MACE-MPA-0 (machine-learned potential) run on AuRb5O2Te [No. 123] finished: unit cell volume = 310.1 Å³, number of atoms in the cell = 9, volume per atom = 34.46 Å³
optB88-vdW run on Pb2SeCTe5 [P3m1] finished: unit cell volume = 279.4 Å³, number of formula units Z = 1